Computed values

DFT-HSE06 predicts that InAl2P2As (space group Cm, No. 8) has a shortest distance between two atoms of 2.364 Å.